DFT results

With r2SCAN+U, we obtain for SrCaCu2O4 (I4/mmm) a magnitude of the Ca quadrupole coupling constant of 1.49 MHz, a maximum calcium nuclear quadrupole resonance (NQR) frequency of 0.318 MHz, a V_zz(Cu) of -2.95 ×10²¹ V/m², an asymmetry parameter of the electric field gradient at Cu of 0.00, a magnitude of the Cu quadrupole coupling constant of 15.7 MHz and a maximum copper nuclear quadrupole resonance (NQR) frequency of 7.83 MHz.

With r2SCAN, we obtain for Ca2 Ge4 Ni3 Ru1 (P-4m2, no. 115) a magnitude of the Ru quadrupole coupling constant of 8.42 MHz and a maximum ruthenium nuclear quadrupole resonance (NQR) frequency of 2.53 MHz.

Calculations on Cr2AlB2 (Cmmm) with r2SCAN yield a magnitude of the Al quadrupole coupling constant of 2.67 MHz, a maximum aluminum nuclear quadrupole resonance (NQR) frequency of 0.776 MHz, a V_zz(B) of 0.41 ×10²¹ V/m², an asymmetry parameter of the electric field gradient at B of 0.47, a magnitude of the B quadrupole coupling constant of 0.402 MHz and a maximum boron nuclear quadrupole resonance (NQR) frequency of 0.208 MHz.

Calculations on Hf2 O1 (Pnnm, no. 58) with r2SCAN yield a magnitude of the O quadrupole coupling constant of 0.685 MHz and a maximum oxygen nuclear quadrupole resonance (NQR) frequency of 0.192 MHz.